Calculated properties

- Ba3W2O9 (R-3c, #167), (10-14) surface plane: r2SCAN meta-GGA surface energy 0.6 J/m2
- Nb3MoCo2 (Fmm2, #42): r2SCAN meta-GGA formation energy 0.0 eV/atom